Simulation summary

According to PBEsol+DMFT, Au$_{2}$Ti in I4/mmm, #139 has a coefficient of the T-linear term in the electronic heat capacity of 6.063 mJ/(mol K²).
According to PBEsol+DMFT, NTi in P6$_{3}$/mmc, #194 has a coefficient of the T-linear term in the electronic heat capacity of 2.348 mJ/(mol K²). Experiment gives NTi (B1, Fm-3m) a Sommerfeld coefficient of 3.3 mJ/(mol K²) (low-temperature specific heat).
According to PBEsol+DMFT, NiRh in I4$_{1}$/amd, #141 has a coefficient of the T-linear term in the electronic heat capacity of 10.708 mJ/(mol K²).
At the PBEsol+DMFT level, MoGeO4 in Pmmm shows a coefficient of the T-linear term in the electronic heat capacity of 21.798 mJ/(mol K²).
At the PBEsol+DMFT level, MoPdNi2Ge2 in P4mm shows a coefficient of the T-linear term in the electronic heat capacity of 11.136 mJ/(mol K²).
According to PBEsol+DMFT, FePrSi in P4/nmm, #129 has a coefficient of the T-linear term in the electronic heat capacity of 9.036 mJ/(mol K²).
At the PBEsol+DMFT level, PtNi3S6 in R3 shows a coefficient of the T-linear term in the electronic heat capacity of 15.50 mJ/(mol K²).
According to PBEsol+DMFT, MoW3 in P2/m has a coefficient of the T-linear term in the electronic heat capacity of 4.488 mJ/(mol K²).
At the PBEsol+DMFT level, Ge$_{2}$Si$_{4}$TaTi$_{2}$ in C222, #21 shows a coefficient of the T-linear term in the electronic heat capacity of 7.029 mJ/(mol K²).
According to PBEsol+DMFT, LiNi2P2 in Fmmm has a coefficient of the T-linear term in the electronic heat capacity of 6.850 mJ/(mol K²).
At the PBEsol+DMFT level, CoInSn in P4/mbm, #127 shows a coefficient of the T-linear term in the electronic heat capacity of 4.668 mJ/(mol K²).
According to PBEsol+DMFT, a film, in (001) orientation, of Co$_{2}$Mo (~8 Å slab cut parallel to the {0001} planes of the hexagonal parent structure) has a coefficient of the T-linear term in the electronic heat capacity of 13.461 mJ/(mol K²).
At the PBEsol+DMFT level, Co$_{5}$Ti in Cm, #8 (biaxial ε$_{∥}$ = +0.75%, (010) plane) shows a coefficient of the T-linear term in the electronic heat capacity of 55.314 mJ/(mol K²).
At the PBEsol+DMFT level, CoIr$_{5}$ in P4/mmm, #123 shows a coefficient of the T-linear term in the electronic heat capacity of 27.546 mJ/(mol K²).
According to PBEsol+DMFT, Cr$_{4}$FeIr$_{4}$ in Imm2, #44 has a coefficient of the T-linear term in the electronic heat capacity of 36.756 mJ/(mol K²).
At the PBEsol+DMFT level, FeNi2B2 in C2/m shows a coefficient of the T-linear term in the electronic heat capacity of 44.910 mJ/(mol K²).